Simulation summary

| formula | space group | theory | unit cell volume [Å³] | number of formula units Z |
|---|---|---|---|---|
| ZrTiSn | P-62m, #189 | r2SCAN | 187.9 | 3 |